First-principles data

the study of adsorption in HSE06 (starting from r2SCAN's structures) predicts that a corundum-type Mg4Ta2O9(0001) slab has a HSE06 adsorption energy of CO of -0.30 eV, a HSE06 adsorption energy of H2O of -0.87 eV and a HSE06-calculated ΔΔE_ads(CO − H2O) of 0.58 eV.
the study of adsorption in HSE06 (starting from r2SCAN+rVV10's structures) gives the (100) surface of HfGe8Si3Se24 (P1) (slab: large) a HSE06 adsorption energy of CO of -0.65 eV.